Calculated properties

Q: What does r²SCAN+rVV10 give for Cs2Ce2YS6 (C2/m)?
A: The volume of the unit cell is 709.7 Å³ and the number of formula units Z is 2.

Q: What does r²SCAN+rVV10 give for inverse perovskite Ba3PbO?
A: The cell volume V (5 atoms) is 162.2 Å³.

Q: What does r2SCAN give for Co2FeSi (F-43m)?
A: The unit cell volume (16 atoms) is 173.9 Å³.

Q: What does r2SCAN give for Cr2SnGe (Pmma)?
A: The conventional cell volume is 979.2 Å³ and the number of formula units Z is 12.

Task: estimate the r2SCAN result for Nb4Rh5As5 (I-4).
Answer: volume of the conventional unit cell (Z = 2) 516.6 Å³

Q: What does HSE06 give for CoAgAl2 (Cmme)?
A: The cell volume (16 atoms) is 218.9 Å³.

Q: What does r2SCAN give for LiV3O6 (C2)?
A: The cell volume V (Z = 4) is 381.6 Å³.

Task: estimate the PET-MAD-S 1.6 (machine-learned potential) result for Cu2B2STe2Se (C2).
Answer: unit-cell volume 295.2 Å³, number of formula units Z 2 and volume per atom 18.45 Å³

Q: What does r2SCAN give for Zn3Ga2Ge3N8 (P-4)?
A: The conventional cell volume (16 atoms) is 181.1 Å³ and the volume per atom is 11.32 Å³.

Q: What does WC give for MgAgAl4 (C2/m)?
A: The cell volume is 206.0 Å³, the number of formula units Z is 2 and the volume per atom is 17.17 Å³.

Task: estimate the r2SCAN result for Ti5VAu2 (P-4m2).
Answer: conventional cell volume (8 atoms) 129.4 Å³

Q: What does PBEsol give for Pb4SeSTe2 (I-4)?
A: The volume of the unit cell is 662.7 Å³ and the number of formula units Z is 2.

Q: What does r²SCAN+rVV10 give for C3H8MgN2O6 (P2_12_12_1)?
A: The volume of the unit cell (80 atoms) is 788.8 Å³ and the volume per atom is 9.860 Å³.

Task: estimate the LDA result for ZrC2 (I4_1/amd).
Answer: volume of the unit cell (Z = 4) 193.5 Å³ and volume per atom 16.13 Å³

Q: What does HSE06 give for NiTeO4 (Imma) (remark: not the ground state)?
A: The unit cell volume is 315.5 Å³ and the number of atoms in the cell is 24.

Q: What does r²SCAN+U+rVV10 give for RbMnGeBr5 (C2/c)?
A: The unit cell volume is 1073 Å³ and the number of atoms in the cell is 32.

Task: estimate the MACE-MPA-0 (machine-learned potential) result for Ag3Cu7 (P4/mmm).
Answer: unit cell volume 138.9 Å³ and number of formula units Z 1

Q: What does r2SCAN give for delta′-Ti2N?
A: The volume of the unit cell (12 atoms) is 151.5 Å³.

Task: estimate the LDA result for Zn2CdHgS3Se (Amm2).
Answer: unit cell volume 357.7 Å³ and number of formula units Z 2

Task: estimate the PBEsol result for Nb2HfTaC2N2 (C2/m).
Answer: unit cell volume 352.4 Å³ and number of formula units Z 4

Task: estimate the r2SCAN result for SrCo2Ge2 (I4/mmm).
Answer: volume of the unit cell 174.6 Å³ and number of atoms in the cell 10

Task: estimate the rVV10 result for VSn3SSe7 (Cm).
Answer: volume of the conventional unit cell 608.7 Å³ and number of formula units Z 2

Task: estimate the r2SCAN result for MgCdAlIn3S8 (R3m).
Answer: volume of the unit cell (hexagonal axes) 921.2 Å³ and number of formula units Z 3

Q: What does PBEsol give for Li2SiO3 (Cmc2_1)?
A: The unit-cell volume (Z = 4) is 235.4 Å³.